Computed values

[r²SCAN] AuPd2Ca2 (Immm): conventional cell volume = 215.5 Å³, number of formula units Z = 2
[r²SCAN] In5N4P (R3m): conventional cell volume (hexagonal axes, Z = 3) = 520.3 Å³
[TM] Bi2ThLi2 (P-3m1): conventional cell volume (5 atoms) = 137.4 Å³
[MACE-MPA-0 (machine-learned potential)] GaIn6Sr2 (P-3m1): conventional cell volume = 254.1 Å³, number of atoms in the cell = 9
[r2SCAN+rVV10] Fr2TeSe8 (P-1): conventional cell volume (Z = 1) = 384.0 Å³, volume per atom = 34.91 Å³
[GGA-PBEsol] Ga2Ti2La (I4/mmm): conventional cell volume = 205.6 Å³, number of formula units Z = 2
[Tersoff (force field)] α-quartz silica: conventional cell volume (9 atoms) = 123.6 Å³, volume per atom = 13.74 Å³
[r²SCAN] La7AcZr6N14 (R-3): conventional cell volume (hexagonal axes) = 1287 Å³, number of formula units Z = 3